Computed values

Pd<sub>3</sub>InSb<sub>8</sub> (space group R-3); r2SCAN+rVV10; cell volume per atom 24.4 Å^3/atom
B<sub>3</sub>N<sub>2</sub>As (space group I-4m2), pressure: 2.5 GPa; GFN1-xTB (tight binding); cell volume per atom 8.2 Å^3/atom
AuInMoS<sub>4</sub> (space group P-4m2); r2SCAN+rVV10; cell volume per atom 20.1 Å^3/atom
LaY<sub>2</sub>As<sub>3</sub> (space group Immm); r2SCAN+rVV10; cell volume per atom 26.1 Å^3/atom
In<sub>2</sub>GaBSb<sub>4</sub> (space group Pmm2); HSE06; cell volume per atom 28.7 Å^3/atom
SrPt<sub>2</sub>In<sub>5</sub> (space group Immm); r²SCAN; cell volume per atom 23.6 Å^3/atom
BaAgSn (space group P4/nmm); HSE06; cell volume per atom 32.0 Å^3/atom
CaAl<sub>2</sub>F<sub>8</sub> (space group C2/m); r²SCAN; cell volume per atom 12.3 Å^3/atom
Sn<sub>6</sub>GeSi<sub>5</sub> (space group P3m1), -0.75% equibiaxial strain in (11-20); GGA-PBEsol; cell volume per atom 26.8 Å^3/atom
Cu<sub>3</sub>Sc<sub>3</sub>Te<sub>8</sub> (space group R-3m); r²SCAN; cell volume per atom 27.7 Å^3/atom
AgHgAlF<sub>6</sub> (space group P-31c); r²SCAN; cell volume per atom 14.0 Å^3/atom
Tl<sub>3</sub>BiSc<sub>2</sub>S<sub>6</sub> (space group C2/m); r²SCAN; cell volume per atom 24.6 Å^3/atom